Computed values

r²SCAN, for the best-conducting or the mean polarisation gives Li4Bi3 (Pmmm) an energy of the lowest plasmon for the best-conducting or the mean polarisation of 3.86 eV.
r²SCAN, for the best-conducting or the mean polarisation gives 211 MAX phase Ta2AlC (remark: above a zero of ε1 at 1.82 eV that is too damped to count) an energy of the lowest plasmon for the best-conducting or the mean polarisation of 21.26 eV.
r²SCAN, for the best-conducting or the mean polarisation predicts that Tm6Ni2Si (Immm, #71) (remark: above a zero of ε1 at 1.89 eV that is too damped to count) has an energy of the lowest plasmon for the best-conducting or the mean polarisation of 14.11 eV.
r²SCAN+rVV10, for the best-conducting or the mean polarisation gives NdNiGa2 (Cmmm, #65) (remark: above a zero of ε1 at 2.08 eV that is too damped to count) an energy of the lowest plasmon for the best-conducting or the mean polarisation of 13.70 eV.
r²SCAN, for the best-conducting or the mean polarisation predicts that Rb4O (I4/mmm) has an energy of the lowest plasmon for the best-conducting or the mean polarisation of 2.40 eV.
r²SCAN, for the best-conducting or the mean polarisation predicts that Na2Pt2Ge (C2/c, #15) has an energy of the lowest plasmon for the best-conducting or the mean polarisation of 10.59 eV.
r²SCAN+rVV10, for the best-conducting or the mean polarisation gives Li2H (Pbcn, #60) an energy of the lowest plasmon for the best-conducting or the mean polarisation of 2.34 eV.
r²SCAN, for the best-conducting or the mean polarisation gives U2Cr2C3 (C2/m, #12) (remark: above a zero of ε1 at 1.72 eV that is too damped to count) an energy of the lowest plasmon for the best-conducting or the mean polarisation of 16.19 eV.
r²SCAN, for the best-conducting or the mean polarisation gives Ca4Ti2Ta3N9 (P-3m1, #164) (remark: above a zero of ε1 at 1.78 eV that is too damped to count) an energy of the lowest plasmon for the best-conducting or the mean polarisation of 14.18 eV.
r²SCAN, for the best-conducting or the mean polarisation predicts that Fe7Ni (Im-3m, #229) has an energy of the lowest plasmon for the best-conducting or the mean polarisation of 7.14 eV.
PBEsol, for the best-conducting or the mean polarisation predicts that Sc7Ga2Te2 (C2/m, #12) (wavelength: 633, thickness: 10) (remark: above a zero of ε1 at 1.51 eV that is too damped to count) has an energy of the lowest plasmon for the best-conducting or the mean polarisation of 14.74 eV.
r²SCAN, for the best-conducting or the mean polarisation predicts that DySe (Fm-3m) has an energy of the lowest plasmon for the best-conducting or the mean polarisation of 2.82 eV.
r²SCAN, for the best-conducting or the mean polarisation gives Li2Sr2Mg15 (R-3m, #166) an energy of the lowest plasmon for the best-conducting or the mean polarisation of 10.04 eV.
r²SCAN, for the best-conducting or the mean polarisation gives filled skutterudite LaFe4As12 (wavelength: 5000, thickness: 10) (remark: above a zero of ε1 at 0.16 eV that is too damped to count) an energy of the lowest plasmon for the best-conducting or the mean polarisation of 18.06 eV.
r²SCAN, for the best-conducting or the mean polarisation predicts that Y4CuGa12 (Im-3m, #229) has an energy of the lowest plasmon for the best-conducting or the mean polarisation of 14.26 eV.